Simulation summary

Calculations on LaRh3As in I4mm with r²SCAN yield a ħω_p of 3.23 eV, a vF,rms of 3.70 ×10⁵ m/s, a ρ0λ product of 18.2 ×10⁻¹⁶ Ω m², a minimum plasma frequency of 3.12 eV, a maximum plasma frequency of 3.44 eV and a ρλ product along the best axis of 17.0 ×10⁻¹⁶ Ω m². Calculations on Y3TaRu4 in P4/mmm, #123 with r²SCAN yield a ħω_p of 5.02 eV, a vF,rms of 7.23 ×10⁵ m/s, a ρ0λ product of 14.3 ×10⁻¹⁶ Ω m², a minimum plasma frequency of 4.13 eV, a maximum plasma frequency of 5.41 eV and a ρλ product along the best axis of 12.4 ×10⁻¹⁶ Ω m². With r²SCAN, we obtain for Y2Rh2In in C2/c, #15 a ħω_p of 2.78 eV, a vF,rms of 3.22 ×10⁵ m/s, a ρ0λ product of 22.7 ×10⁻¹⁶ Ω m², a minimum plasma frequency of 2.13 eV, a maximum plasma frequency of 3.29 eV and a ρλ product along the best axis of 17.1 ×10⁻¹⁶ Ω m². Calculations on SrRh6SiSb3 in P-6m2, #187 with r²SCAN yield a ħω_p of 3.07 eV, a vF,rms of 4.24 ×10⁵ m/s, a ρ0λ product of 23.8 ×10⁻¹⁶ Ω m², a minimum plasma frequency of 2.81 eV, a maximum plasma frequency of 3.18 eV and a ρλ product along the best axis of 22.1 ×10⁻¹⁶ Ω m². Calculations on ErZn5 in P6_3/mmc, #194 with r²SCAN yield a ħω_p of 3.08 eV, a vF,rms of 5.00 ×10⁵ m/s and a ρ0λ product of 28.0 ×10⁻¹⁶ Ω m². With r²SCAN, we obtain for CuIrS4 in P2_1/c, #14 a ħω_p of 1.48 eV, a vF,rms of 2.60 ×10⁵ m/s, a ρ0λ product of 65.6 ×10⁻¹⁶ Ω m², a minimum plasma frequency of 1.16 eV, a maximum plasma frequency of 1.84 eV and a ρλ product along the best axis of 48.4 ×10⁻¹⁶ Ω m². With r²SCAN, we obtain for ZnAl in P4/nmm, #129 a ħω_p of 10.26 eV, a vF,rms of 15.0 ×10⁵ m/s, a ρ0λ product of 7.39 ×10⁻¹⁶ Ω m², a minimum plasma frequency of 8.86 eV, a maximum plasma frequency of 10.89 eV and a ρλ product along the best axis of 6.68 ×10⁻¹⁶ Ω m². With r²SCAN, we obtain for Ca2Au6In in P-3m1, #164 a ħω_p of 4.99 eV, a vF,rms of 8.35 ×10⁵ m/s, a ρ0λ product of 17.8 ×10⁻¹⁶ Ω m², a minimum plasma frequency of 3.53 eV, a maximum plasma frequency of 5.58 eV and a ρλ product along the best axis of 14.9 ×10⁻¹⁶ Ω m². Calculations on CePt2Ge2 in P4/nmm, #129 with r²SCAN yield a ħω_p of 3.61 eV, a vF,rms of 3.98 ×10⁵ m/s, a ρ0λ product of 16.8 ×10⁻¹⁶ Ω m², a minimum plasma frequency of 2.33 eV, a maximum plasma frequency of 4.10 eV and a ρλ product along the best axis of 13.4 ×10⁻¹⁶ Ω m². Calculations on Y5TiAs6 in C2/m, #12 with r²SCAN yield a ħω_p of 2.70 eV, a vF,rms of 5.14 ×10⁵ m/s, a ρ0λ product of 35.5 ×10⁻¹⁶ Ω m², a minimum plasma frequency of 2.55 eV, a maximum plasma frequency of 2.89 eV and a ρλ product along the best axis of 31.6 ×10⁻¹⁶ Ω m². Calculations on Ca2Cu3AuSn4 in P-4m2, #115 with r²SCAN yield a ħω_p of 5.66 eV, a vF,rms of 8.79 ×10⁵ m/s, a ρ0λ product of 13.9 ×10⁻¹⁶ Ω m², a minimum plasma frequency of 5.11 eV, a maximum plasma frequency of 5.91 eV and a ρλ product along the best axis of 12.6 ×10⁻¹⁶ Ω m². Calculations on ZrTa5Mo6 in Immm with r²SCAN yield a ħω_p of 6.97 eV, a vF,rms of 6.10 ×10⁵ m/s, a ρ0λ product of 7.01 ×10⁻¹⁶ Ω m², a minimum plasma frequency of 6.31 eV, a maximum plasma frequency of 7.74 eV and a ρλ product along the best axis of 5.90 ×10⁻¹⁶ Ω m².